- InTe (Fm-3m, cubic): r2SCAN+D3(BJ) unit cell volume 234.9 Å³, number of atoms in the cell 8
- NiCrOF5 (Pc, monoclinic): r2SCAN+U+rVV10 volume of the conventional unit cell 183.4 Å³, number of atoms in the cell 16
- C20H8S2 (P21/c, monoclinic): HSE06+D3 cell volume V 655.4 Å³, number of formula units Z 2
- MgSb2 (Pna21, orthorhombic): r2SCAN+rVV10 unit cell volume 427.1 Å³, number of formula units Z 4
- ScPt2Zn (I-4m2, tetragonal): PBEsol cell volume V (Z = 2) 123.2 Å³
- HfTa3C4 (Pm-3m, cubic): r2SCAN conventional cell volume 91.12 Å³, number of formula units Z 1, volume per atom 11.39 Å³
- Li2NiH2 (I4/mmm): r2SCAN volume of the conventional unit cell (Z = 2) 84.30 Å³
- SnGeCSi5 (P222, orthorhombic): PBEsol volume of the unit cell 150.5 Å³, number of atoms in the cell 8
- Zn2Ga2Sn (I4/mmm, tetragonal): r2SCAN unit cell volume 188.9 Å³, number of formula units Z 2
- NbCoSi (F-43m, cubic): rSCAN cell volume (12 atoms) 174.8 Å³
- Sr2Bi2Cu2S4TeSe (Amm2, orthorhombic): PBEsol unit cell volume 587.8 Å³, number of formula units Z 2
- MnCrRuO6 (P42nm, tetragonal): r2SCAN+U unit cell volume 178.4 Å³, number of atoms in the cell 18
- FePt6Sn (P4/mmm, tetragonal): r2SCAN unit cell volume 123.9 Å³, number of formula units Z 1, volume per atom 15.49 Å³
- Ta5In (P4/mmm): PBE unit cell volume 112.8 Å³, number of formula units Z 1
- CrZnP (Pnma, orthorhombic): r2SCAN conventional cell volume 181.4 Å³, number of formula units Z 4
- YbH4P2 (I41/amd, tetragonal): r2SCAN unit cell volume 448.5 Å³, number of atoms in the cell 28